DFT results

Within MACE-MPA-0+D3(BJ) (machine-learned potential), Cd3MgS3Se in Amm2 is found to have a volume of the unit cell of 406.8 Å³ and a number of formula units Z of 2.